DFT results

[the study of a defect (r2SCAN, against HSE06's band edges)] Pb3Ge2Se6 (R-3c), interstitial H: formation energy of the defect with the Fermi level at mid-gap, under growth conditions that favour it = 0.91 eV
[the study of a defect (r2SCAN+rVV10, against HSE06's band edges)] MgCd4Se5 (I-4), interstitial Mn: formation energy of the defect with the Fermi level at mid-gap, under growth conditions that favour it = 0.23 eV, interstitial E_f at E_F = E_g/2 (elemental chemical potential) = -0.17 eV